[revTPSS] LaNiC₂ (space group Amm2, orthorhombic): cell volume V = 109.7 Å³, number of formula units Z = 2, volume per atom = 13.71 Å³